Computed values

RbSnSb [P3m1]
functional: PET-OMAD-S (machine-learned potential)
unit-cell volume (Z = 1): 112.3 Å³

LaCr4C4 [P42/n]
functional: DFT-PBE
unit-cell volume (Z = 2): 193.5 Å³